| Formula | Symmetry | Method | Result |
|---|---|---|---|
| cubic UCo | I2$_1$3, cubic | r2SCAN | V$_{zz}$(Co) 1.74 ×10²¹ V/m²; asymmetry parameter η of the Co EFG tensor 0.00; magnitude of the Co quadrupole coupling constant 17.7 MHz; max. NQR freq. (Co) 3.79 MHz |
| triclinic C$_{17}$H$_{10}$BrNO$_3$ | P$\bar{1}$, triclinic | r2SCAN+rVV10 | V$_{zz}$(N) -10.0 ×10²¹ V/m²; asymmetry parameter η of the N EFG tensor 0.34; magnitude of the N quadrupole coupling constant 4.95 MHz; max. NQR freq. (N) 4.13 MHz; V$_{zz}$(Br) 74.5 ×10²¹ V/m²; asymmetry parameter η of the Br EFG tensor 0.13 |
| orthorhombic RhIrGe$_2$ | Pmn2$_1$, orthorhombic | r2SCAN | V$_{zz}$(Rh) 7.45 ×10²¹ V/m²; asymmetry parameter η of the Rh EFG tensor 0.52 |
| monoclinic Ca$_2$RhVO$_6$ | P2$_1$/c, monoclinic | r2SCAN | V$_{zz}$(V) -0.85 ×10²¹ V/m²; asymmetry parameter η of the V EFG tensor 0.52; magnitude of the V quadrupole coupling constant 1.06 MHz; max. NQR freq. (V) 0.221 MHz |
| orthorhombic Ca$_3$Zn$_9$Ga$_2$ | Immm, orthorhombic | r2SCAN | V$_{zz}$(Ga) -3.73 ×10²¹ V/m²; asymmetry parameter η of the Ga EFG tensor 0.44; magnitude of the Ga quadrupole coupling constant 15.4 MHz; max. NQR freq. (Ga) 7.95 MHz |
| tetragonal NiPdCuAl | I$\bar{4}$m2, tetragonal | r2SCAN | V$_{zz}$(Al) -0.65 ×10²¹ V/m²; asymmetry parameter η of the Al EFG tensor 0.00; magnitude of the Al quadrupole coupling constant 2.31 MHz; max. NQR freq. (Al) 0.694 MHz |
| Ca2 Ce1 H8 | Immm | r2SCAN | V$_{zz}$(Ca) 0.85 ×10²¹ V/m²; asymmetry parameter η of the Ca EFG tensor 0.18; magnitude of the Ca quadrupole coupling constant 0.843 MHz; max. NQR freq. (Ca) 0.180 MHz; V$_{zz}$(Ce) 6.67 ×10²¹ V/m²; asymmetry parameter η of the Ce EFG tensor 0.41 |
| SiSe | Imma | r2SCAN+rVV10 | V$_{zz}$(Si) -3.19 ×10²¹ V/m²; asymmetry parameter η of the Si EFG tensor 0.96; V$_{zz}$(Se) -38.9 ×10²¹ V/m²; asymmetry parameter η of the Se EFG tensor 0.34 |
| hexagonal Sc$_6$Mn$_5$Al$_7$ | P6$_3$/mcm, hexagonal | r2SCAN | V$_{zz}$(Sc) 1.14 ×10²¹ V/m²; asymmetry parameter η of the Sc EFG tensor 0.08; magnitude of the Sc quadrupole coupling constant 6.09 MHz; max. NQR freq. (Sc) 1.30 MHz |
| hexagonal Ta$_2$Co$_3$Ge | P6$_3$/mmc, hexagonal | r2SCAN | V$_{zz}$(Ta) -6.45 ×10²¹ V/m²; asymmetry parameter η of the Ta EFG tensor 0.13; magnitude of the Ta quadrupole coupling constant 494 MHz; max. NQR freq. (Ta) 106 MHz; V$_{zz}$(Co) 1.37 ×10²¹ V/m²; asymmetry parameter η of the Co EFG tensor 0.61 |
| tetragonal BaMg$_2$IrGe | P4/mmm, tetragonal | r2SCAN | V$_{zz}$(Ba) -2.66 ×10²¹ V/m²; asymmetry parameter η of the Ba EFG tensor 0.00; magnitude of the Ba quadrupole coupling constant 15.2 MHz; max. NQR freq. (Ba) 7.58 MHz; V$_{zz}$(Mg) -4.90 ×10²¹ V/m²; asymmetry parameter η of the Mg EFG tensor 0.42 |
| tetragonal YRh$_2$Au | P4/mmm, tetragonal | r2SCAN | V$_{zz}$(Y) 0.53 ×10²¹ V/m²; asymmetry parameter η of the Y EFG tensor 0.00; V$_{zz}$(Rh) -5.05 ×10²¹ V/m²; asymmetry parameter η of the Rh EFG tensor 0.18 |